First-principles data

Co$_3$Ni (P4/mmm, #123) by r2SCAN => density of states at the Fermi level 0.73 per eV per atom
ZrTi$_2$SnC (P4/mmm, #123) by r2SCAN => density of states at the Fermi level 0.36 per eV per atom
Nb3Ag2 (I4/mmm) by r2SCAN => density of states at the Fermi level 0.67 per eV per atom
Cu$_2$SnGeAs$_4$ (I$\bar{4}$, #82) by r2SCAN => density of states at the Fermi level 0.53 per eV per atom
CrMn$_4$Al$_3$ (P4/mmm, #123) by r2SCAN => density of states at the Fermi level 0.54 per eV per atom
Ca6PdBi2 (P-62m) by r2SCAN+rVV10 => density of states at the Fermi level 0.45 per eV per atom
YMgPd$_4$Zn$_2$ (R$\bar{3}$m, #166) by r2SCAN => density of states at the Fermi level 0.42 per eV per atom
Au$_4$Ga$_3$Sn$_3$ (P3m1, #156) by r2SCAN => density of states at the Fermi level 0.33 per eV per atom
AgPd$_4$O$_8$ (R$\bar{3}$m, #166) by r2SCAN => density of states at the Fermi level 0.18 per eV per atom
TlCuScS$_3$ (P2$_1$/m, #11) by r2SCAN => density of states at the Fermi level 0.44 per eV per atom
Hf3Si (Pm-3m) by r2SCAN => density of states at the Fermi level 0.60 per eV per atom
V$_2$Pt (Fmmm, #69) by r2SCAN => density of states at the Fermi level 1.03 per eV per atom